1. Ni₂HfSi₂ [I4/mmm], +0.5% axial strain in the [110] direction: DFT-r2SCAN mean transverse strain -0.149 %
2. gamma-GaSe [R3m], -0.8% uniaxial strain along [11-20]: HSE06+D3 mean transverse strain 0.234 %
3. magnesite (MgCO3) [R-3c], -3% uniaxial strain along [1-100]: DFT-r2SCAN mean transverse strain 0.865 %
4. 3R-TaS2 [R3m], +0.5% uniaxial strain along [1-100]: r2SCAN+D3(BJ) mean transverse strain -0.101 %
5. ordered Sn₀.₈Ge₀.₂Te [I4/mmm], -1.5% axial strain in the [001] direction: DFT-r2SCAN mean transverse strain 0.023 %
6. Sn₂Pt₄MgSr [R3̄m], +0.5% axial strain in the [0001] direction: DFT-r2SCAN mean transverse strain -0.091 %
7. VMnGa [I4mm], +1.5% uniaxial strain along [001]: DFT-r2SCAN mean transverse strain -0.441 %
8. MgCN₂ [R3̄m], -0.5% axial strain in the [0001] direction: DFT-HSE06 mean transverse strain 0.155 %